Bi3FeO7 (space group C222_1, #20) | HSE06 (remark: not the ground state) | magnetic moment 3.01 μB per formula unit
Fe4B3 (space group C2/c) | r2SCAN | total spin moment 8.33 μB/formula unit
CrTiO3 (space group P-1) | r²SCAN+U | total magnetic moment 0.00 μB per formula unit
NbAgO3 (space group R3c, #161) | r2SCAN | total magnetic moment per formula unit 0.00 μB
WNiBa2O6 (space group Fm-3m, #225) | revPBE (remark: other calculations of this phase find no net moment) | total magnetic moment 2.0 μB per formula unit
Nb2B (space group Cmcm, #63) | r2SCAN | total magnetic moment 0.00 μB per formula unit
Fe2OF3 (space group Cmcm, #63) | PBE (remark: not the ground state; doubtful) | net magnetic moment 9.0 μB per formula unit
VSeTe (space group P3m1, #156) | LDA | total magnetic moment 0.19 μB/formula unit
Sc6Hf3Zr (space group P21/m) | r2SCAN | net moment 0.00 μB/formula unit
AuZrMg2 (space group Pnma, #62) | r2SCAN | net magnetisation per formula unit 0.00 Bohr magnetons
MnGeTe4 (space group C2/m, #12) | PBEsol (remark: another spin order may be lower) | total spin moment 2.48 μB per formula unit
MgZr(PO4)2·4H2O (space group P-1, #2) | r²SCAN+rVV10 | magnetic moment per formula unit 0.00 μB
Al3NiCoRh (space group P3m1, #156) | v2-sregTM (remark: another spin order may be lower) | net magnetisation per formula unit 1.26 Bohr magnetons
RbGeBr3 (space group Pna2_1, #33) | r2SCAN | net moment 0.00 μB/formula unit
Be2CaAs2 (space group P-3m1, #164) | r2SCAN | net magnetic moment 0.00 μB per formula unit
NbSiBr7Cl (space group C2/m, #12) | r²SCAN+rVV10 | total magnetic moment per formula unit 0.00 μB
TiSn (space group P6/mmm) | HSE06 (remark: other calculations of this phase find no net moment) | magnetic moment per formula unit 0.84 μB
Y8Si (space group P-62m) | r2SCAN | magnetic moment 0.00 μB/formula unit
NaGdTi2O6 (space group I-42m) | HSE06 (remark: another spin order may be lower) | magnetic moment per formula unit 7.0 μB
AlNbB4 (space group P6/mmm, #191) | r2SCAN | total magnetic moment per formula unit 0.00 μB
HgBr2 (space group C2/m, #12) | r²SCAN+rVV10 | total magnetic moment 0.00 μB per formula unit
Ta2CrO5N (space group Cm, #8) | r²SCAN+U | magnetic moment 0.00 μB per formula unit
WTiLiO4 (space group P4_122, #91) | r²SCANh | net magnetisation per formula unit 0.00 Bohr magnetons
In3Ir3B (space group P-62m, #189) | r²SCAN+rVV10 | total magnetic moment 0.00 μB/formula unit
Sr10V6O25 (space group P-6) | r2SCAN | magnetic moment 0.00 μB per formula unit
SnIF (space group Pnma) | r2SCAN | magnetic moment 0.00 μB per formula unit
Zr5C4Sb (space group P6_3/mmc, #194) | r2SCAN | magnetic moment 0.00 μB/formula unit
Nb2Co (space group I4/mmm) | r2SCAN (remark: another spin order may be lower) | net moment per formula unit 1.29 μB
TiS2 (space group Pnma, #62) | r2SCAN | magnetic moment 0.00 μB per formula unit
RhSrCl6 (space group R-3m, #166) | AM05 (remark: another spin order may be lower) | net moment per formula unit 1.00 μB
L12 MnNi3 (space group Pm-3m) | OFR2 | total spin moment per formula unit 5.05 μB
PdMgLiSi (space group F-43m, #216) | r2SCAN | total spin moment per formula unit 0.00 μB